Task: estimate the DFT-PBEsol result for GaSi2Ti2 (C2/m).
Answer: cell volume 147.6 Å³ and number of atoms in the cell 10